Crystal & Space group & Theory & Real permittivity ε′ at 633 nm & ε$_{2}$ at 633 nm \\
\hline
Mg3Pt12Sn & P4/mmm & r2SCAN & -4.9 & 36 \\
Ir$_{3}$Te$_{4}$S$_{2}$ & C2/m & r2SCAN & 16 & 15 \\